As₂BiI₃Sr₆ [C2/m] by r2SCAN+rVV10 → computed lowest direct bandgap including spin-orbit interaction 1.37 eV
O₂Si [C2/m] by hybrid DFT (HSE06) → computed energy gap 8.34 eV; vs measured: O2Si (quartz, P3121): band gap = 9.0 eV (approximate)
AuCdCuGeS₃Te [P1], under 1 GPa by DFT (PBEsol) → lowest optical phonon frequency at Γ (imaginary shown as negative) 27.88 cm^-1
PaS₃Tl [R-3] by hybrid DFT (HSE06) → computed energy gap 1.88 eV